Computed values

r2SCAN+rVV10 predicts that Ca2TeSe (P63/mmc) has a unit cell volume of 232.2 Å³ and a number of formula units Z of 2. PET-MAD-S 1.6+D3(BJ) (machine-learned potential) gives Cd4SSeTe2 (I-4) a unit cell volume (16 atoms) of 486.0 Å³ and a volume per atom of 30.37 Å³. HSE predicts that Ca2Pd2CuGe3 (Pm) has a unit cell volume of 157.5 Å³ and a number of atoms in the cell of 8. DFT-LDA predicts that B2SbP (P-4m2) has a unit cell volume of 56.52 Å³ and a number of formula units Z of 1. BEEF-vdW predicts that LuTaSe4 (P2/c) has a unit cell volume (Z = 2) of 303.5 Å³ and a volume per atom of 25.29 Å³. r2SCAN+rVV10 predicts that Bi4Sb2O9 (Aem2) has a unit cell volume (60 atoms) of 990.0 Å³. PET-OMat-S (machine-learned potential) gives Ca2OF2 (Cmmm) (remark: doubtful: it relaxed to a cell whose proportions differ from the given one's by over 8%) a unit cell volume of 156.8 Å³, a number of atoms in the cell of 10 and a volume per atom of 15.68 Å³. PET-OMat-S (machine-learned potential) gives MgCdSe2 (Amm2) a unit cell volume of 908.2 Å³, a number of formula units Z of 8 and a volume per atom of 28.38 Å³. MACE-MPA-0 (machine-learned potential) predicts that LiMnO2 (P-1) has a unit cell volume of 39.31 Å³, a number of atoms in the cell of 4 and a volume per atom of 9.827 Å³. r²SCAN gives Ni4PdCu (C2/m) a unit cell volume of 137.8 Å³ and a number of atoms in the cell of 12. SevenNet-l3i5 (machine-learned potential) gives TiNi2Al3 (P-3m1) a unit cell volume of 81.33 Å³ and a number of formula units Z of 1. GFN1-xTB (tight binding) gives SiGe (Iba2) a unit cell volume of 340.6 Å³, a number of formula units Z of 8 and a volume per atom of 21.29 Å³. GGA-PBE gives CoRu3Si8 (Pm-3m) a unit cell volume of 176.3 Å³, a number of atoms in the cell of 12 and a volume per atom of 14.69 Å³. GGA-PBEsol predicts that Sr2AlNbO6 (P4/mmm) has a unit cell volume (Z = 1) of 119.1 Å³ and a volume per atom of 11.91 Å³. PET-OMat-S (machine-learned potential) gives ZrRuC (P-62m) a unit cell volume (9 atoms) of 115.3 Å³ and a volume per atom of 12.81 Å³. GGA-PBEsol gives CaLiLuIn (F-43m) a unit cell volume of 402.9 Å³ and a number of atoms in the cell of 16. r²SCAN predicts that double perovskite NaBa2IO6 has a unit cell volume of 581.2 Å³, a number of formula units Z of 4 and a volume per atom of 14.53 Å³. r2SCAN+rVV10 predicts that Tl2Y2PaS6 (C2/m) has a unit cell volume (Z = 2) of 622.4 Å³ and a volume per atom of 28.29 Å³. PBE+D3(BJ) predicts that AlTaTe4 (P-6m2) has a unit cell volume of 310.1 Å³ and a number of formula units Z of 2. r2SCAN+rVV10 gives BaCuGa3 (Cmcm) a unit cell volume (Z = 4) of 417.8 Å³ and a volume per atom of 20.89 Å³. r2SCAN+rVV10 gives Cs3BaSr2Br9 (P-3m1) a unit cell volume (15 atoms) of 655.9 Å³. PET-MAD-S 1.6 (machine-learned potential) predicts that L10 CuNi has a unit cell volume of 21.68 Å³ and a number of atoms in the cell of 2. r2SCAN+rVV10 predicts that Li(H2Se)(SeH) (C2/m) has a unit cell volume of 461.5 Å³ and a number of atoms in the cell of 24. rigid-ion Morse (force field) predicts that SrZnO2 (P3_121) has a unit cell volume of 185.5 Å³, a number of atoms in the cell of 12 and a volume per atom of 15.46 Å³. GGA-PBEsol gives MgIn3 (I4/mmm) a unit cell volume of 191.9 Å³ and a number of formula units Z of 2. PET-MAD-S 1.6 (machine-learned potential) gives CsRbCaZnBr6 (F-43m) a unit cell volume of 1309 Å³, a number of atoms in the cell of 40 and a volume per atom of 32.73 Å³. vdW-DF3-opt2 predicts that 1T-TiS2 has a unit cell volume of 55.71 Å³, a number of atoms in the cell of 3 and a volume per atom of 18.57 Å³. r2SCAN+rVV10 gives FrDySe2 (R-3m) a unit cell volume (hexagonal axes) of 390.7 Å³ and a number of atoms in the cell of 12. PET-MAD-S 1.6 (machine-learned potential) predicts that Rb2CaZnF6 (Fm-3m) has a unit cell volume of 622.8 Å³ and a number of atoms in the cell of 40. r²SCAN gives In4SnSe8 (R3m) a unit cell volume (hexagonal axes) of 1069 Å³ and a number of formula units Z of 3. PET-OMAD-S+D3(BJ) (machine-learned potential) gives Ba2Sn (Pnma) (remark: doubtful: it relaxed to a cell whose proportions differ from the given one's by over 8%) a unit cell volume of 458.0 Å³, a number of atoms in the cell of 12 and a volume per atom of 38.16 Å³. MACE-MPA-0 (machine-learned potential) gives AuCu2Zn (Pmm2) a unit cell volume (4 atoms) of 56.32 Å³.